When tetragonal germanium diselenide (GeSe₂) (P4₁2₁2) is calculated with LDA, the volume is 25.0 Å³/atom. We ran r2SCAN on Zn-site Cd (Cd_Zn) (next to 12 Ni, 1 Zn and 3 Zr) in trigonal ZrNi₈Zn₃ (P3m1) (1 out of 9) and found that its a is 4.721 Å, its lattice constant c is 7.674 Å, its average nearest-neighbor distance at the 16-coordinate dopant site is 2.841 Å and its change in cell volume per atom is 1.026 %. When hexagonal ScAu₅ (P6̄2m) is calculated with rev-vdW-DF2, the ΔHf is -0.42 eV atom⁻¹. We ran r2SCAN on orthorhombic Y₃Zn₉Ga₂ (Immm) and found that its Y 4d partial density of states at the Fermi level per eV per Y atom is 0.97, its Zn 3d partial density of states at the Fermi level per eV per Zn atom is 0.013, its Ga 4s partial density of states at the Fermi level per eV per Ga atom is 0.031 and its Ga 4p partial density of states at the Fermi level per eV per Ga atom is 0.38.